First-principles data

r2SCAN+rVV10 predicts that cubic CsPbBr3(100) with a TaN(10-10) [P-6m2] overlayer (remark: this method failed a lab check: work of separation) has a W_sep of 0.49 J/m2.
r2SCAN gives intermetallic Sr2Ir2ZnGa [No. 72] an E_form of -0.42 eV per atom.
r2SCAN predicts that Mg2Ti3VS8 [Cm] has an electric field gradient (EFG) V_zz at vanadium nuclei of -0.47 ×10²¹ V/m², an EFG asymmetry (V) of 0.73, a V quadrupolar coupling magnitude of 0.591 MHz and a highest V NQR frequency of 0.119 MHz.
r2SCAN+rVV10 gives non-crystalline Si–H (88 at.% Si and 12 at.% H, 2.281 g/cc) (remark: a learned potential made the glass) a Cahill-Pohl minimum thermal conductivity at 300 K of 1.1 W/m-K, a high-T Cahill-Watson-Pohl minimum thermal conductivity of 1.3 W/m-K, a compressional wave velocity of 7.56 km/s and a S-wave velocity of 4.27 km/s.
r2SCAN predicts that HfH2Se [No. 160] has an electron DOS effective mass of 2.1 mₑ, a 300 K effective density of conduction-band states N_C of 7.5e+19 per cm³, a CB1–CB2 separation of 0.00 eV, a m_h of 0.59 mₑ, a valence-band density-of-states effective mass of 1.7 mₑ and a VB effective density of states at 300 K of 5.7e+19 per cm³.
DD-RSH-CAM gives a H_i center in ferroelectric LiNbO3 [No. 161] a FWHM at 300 K of the luminescence from hole capture by a centre of charge 0 of 0.74 eV.
HSE06 predicts that the (101) surface plane of intermetallic RhSn2 [No. 140] (t_film = 8.5 Å) (remark: doubtful) has an electronic DOS in a window of about ±0.2 eV centered on the Fermi energy of 0.458 states/eV per atom.
r2SCAN+rVV10 predicts that rhombohedral RbHoSe2(0001) with a cubic Rb2SnCl6(111) overlayer has a W_sep of 0.315 J/m2, a minimum interfacial distance of 3.19 Å and a dipole potential step across the interface of 2.64 eV.
r2SCAN+rVV10 predicts that non-crystalline Sb26Te74 (remark: a learned potential made the glass; its conductivities tend to be high) has a Cahill-Pohl minimum thermal conductivity at 300 K of 0.24 W/m-K, a high-T Cahill-Watson-Pohl minimum thermal conductivity of 0.24 W/m-K, a compressional wave velocity of 2.25 km/s and a S-wave velocity of 1.19 km/s.
r2SCAN predicts that intermetallic HfMoCo4 [No. 216] has an electric field gradient (EFG) V_zz at hafnium nuclei of 0.00 ×10²¹ V/m², an electric field gradient (EFG) V_zz at molybdenum nuclei of 0.00 ×10²¹ V/m², an electric field gradient (EFG) V_zz at cobalt nuclei of -3.85 ×10²¹ V/m², an EFG asymmetry (Co) of 0.00, a Co quadrupolar coupling magnitude of 39.1 MHz and a highest Co NQR frequency of 8.39 MHz.
r2SCAN+U gives the iron fluoride FeF3 [No. 227] a phonon free energy at 50 K of 55 meV per atom, a phonon free energy at 100 K of 53 meV per atom, a phonon free energy at 200 K of 41 meV per atom, a phonon free energy at 298 K of 22 meV per atom, a phonon free energy at 600 K of -77 meV per atom and a phonon free energy at 1000 K of -264 meV per atom.
r2SCAN with HSE06 band edges gives a V_Ba center in barium platinum phosphide BaPt2P3 [No. 14] (remark: further charges may be stable) a charge-state transition level (2+/0) referenced to the VBM of 0.33 eV and a charge-state transition level (2+/0) under the CBM of 0.14 eV.
r2SCAN predicts that Sr2Pd3Ag4 [Fmmm] has an E_form of -0.38 eV per atom.
r2SCAN + SOC gives the yttrium copper antimonide Y3Cu3Sb4 [No. 220] (remark: The undoped crystal's own electrons and holes change the coefficient by 10 μV/K or more up to 10¹⁹ per cm³ at 600 K and up to 10²⁰ at 900 K, and the second set's often at heavier doping and lower temperature too. Those values, of which some even have their sign reversed, hang on the gap, and on giving electrons and holes the same relaxation time. r2SCAN usually makes a gap too narrow. HSE06 gives these bands a gap of 0.51 eV) a Seebeck coefficient S of the undoped material at 300 K of -282 μV K⁻¹, a Seebeck coefficient S of the undoped material at 600 K of -152 μV K⁻¹ and a Seebeck coefficient S of the undoped material at 900 K of -95 μV K⁻¹.
r2SCAN + SOC gives p-type carriers in silver mercury indium sulfide AgHg2InS4 [No. 8] (remark: The undoped crystal's own electrons and holes change the coefficient by 10 μV/K or more up to 10¹⁹ per cm³ at 300 K, up to 10²⁰ at 600 K and up to 10²⁰ at 900 K, and the second set's often at heavier doping and lower temperature too. Those values, of which some even have their sign reversed, hang on the gap, and on giving electrons and holes the same relaxation time. r2SCAN usually makes a gap too narrow. HSE06 gives these bands a gap of 0.68 eV) a S at carrier concentration 1e+18 cm⁻³ and T = 300 K of -13 μV K⁻¹, a S at carrier concentration 1e+19 cm⁻³ and T = 300 K of 264 μV K⁻¹, a S at carrier concentration 1e+20 cm⁻³ and T = 300 K of 142 μV K⁻¹ and a S at carrier concentration 1e+21 cm⁻³ and T = 300 K of 44 μV K⁻¹.
r2SCAN gives the sodium silver technetium chloride NaAgTcCl6 [No. 163] an energy separation to the next valence band of the same spin of 0.00 eV.